Computed values

RhSeI (space group P3m1, No. 156) was studied in r2SCAN+D4, where its unit-cell volume equals 73.98 Å³, its number of atoms in the cell equals 3 and its volume per atom equals 24.66 Å³. Within DFT-LDA, CaMg2Cu2 (space group I4/mmm, No. 139) is found to have a unit-cell volume of 192.2 Å³ and a number of formula units Z of 2. Cu2NiMoO6 (space group R3, No. 146) was studied in DFT (PBEsol), where its unit-cell volume (hexagonal axes, 30 atoms) equals 304.8 Å³. SrAgF4 (space group I4/mcm, No. 140) was studied in DFT (PBEsol), where its unit-cell volume equals 366.8 Å³ and its number of formula units Z equals 4. KLaRu2O6 (space group P4/mmm, No. 123) was studied in MACE-MPA-0 (machine-learned potential), where its unit-cell volume (Z = 1) equals 127.5 Å³. Within DFT (r2SCAN), Th2MnC4 (space group Ibam) is found to have a unit-cell volume (Z = 4) of 407.1 Å³. NaKCl2 (space group P4/mmm) was studied in SevenNet-0 (machine-learned potential), where its unit-cell volume equals 113.4 Å³ and its number of atoms in the cell equals 4. Sc2Ti2SiGe (space group Imma, No. 74) was studied in vdW-DF3-opt2, where its unit-cell volume equals 430.9 Å³ and its number of formula units Z equals 4. BaSr2In3Sn3H3 (space group R3, No. 146) was studied in PET-OMat-S (machine-learned potential), where its unit-cell volume (hexagonal axes) equals 930.3 Å³, its number of atoms in the cell equals 36 and its volume per atom equals 25.84 Å³. Within r2SCAN+rVV10, KSn2Sb2 (space group C2/m, No. 12) is found to have a unit-cell volume (Z = 2) of 332.6 Å³. Ca3As2S6 (space group P-1, No. 2) was studied in optB86b-vdW, where its unit-cell volume (11 atoms) equals 260.8 Å³ and its volume per atom equals 23.71 Å³. Within DFT (r2SCAN), Zr5TiNi3 (space group Fmmm, No. 69) is found to have a unit-cell volume (Z = 8) of 1274 Å³. Within MACE-MPA-0 (machine-learned potential), CaCu5-type GdCo5 is found to have a unit-cell volume of 83.44 Å³ and a number of atoms in the cell of 6. lithium tetraselenophosphate (space group I-42m, No. 121) was studied in PET-OMat-S+D3(BJ) (machine-learned potential), where its unit-cell volume equals 349.7 Å³, its number of atoms in the cell equals 16 and its volume per atom equals 21.86 Å³. Within SevenNet-l3i5 (machine-learned potential), Cs2SnCl2I2 (space group I4/mmm, No. 139) is found to have a unit-cell volume of 623.7 Å³ and a number of atoms in the cell of 14. Within DFT (r2SCAN), LiSr8 (space group I4/mmm, No. 139) is found to have a unit-cell volume (18 atoms) of 943.9 Å³ and a volume per atom of 52.44 Å³. Within DFT (PBEsol), tungsten mononitride (space group F-43m, No. 216) is found to have a unit-cell volume (8 atoms) of 99.10 Å³ and a volume per atom of 12.39 Å³. Within DFT (r2SCAN), wurtzite boron phosphide (space group P6_3mc, No. 186) is found to have a unit-cell volume (Z = 2) of 46.64 Å³. Within r2SCAN+rVV10, SnZn4Se4Te (space group R3m, No. 160) is found to have a unit-cell volume (hexagonal axes, 30 atoms) of 628.4 Å³ and a volume per atom of 20.95 Å³. Within DFT (r2SCAN), YSiGeTaO8 (space group I-4m2, No. 119) is found to have a unit-cell volume (24 atoms) of 275.7 Å³. Within DFT (PBE), Ba2RuSnO6 (space group P4/mmm, No. 123) is found to have a unit-cell volume of 139.5 Å³, a number of formula units Z of 1 and a volume per atom of 13.95 Å³. Within r2SCAN+rVV10, MgCd2Se3 (space group Cmc2_1, No. 36) is found to have a unit-cell volume (24 atoms) of 661.9 Å³ and a volume per atom of 27.58 Å³. Within DFT (r2SCAN), La4Fe2Sn5 (space group P-1) is found to have a unit-cell volume (11 atoms) of 300.9 Å³ and a volume per atom of 27.35 Å³. Within SevenNet-l3i5 (machine-learned potential), Sc2Pt8P (space group P4/mmm) is found to have a unit-cell volume (Z = 1) of 175.7 Å³ and a volume per atom of 15.97 Å³.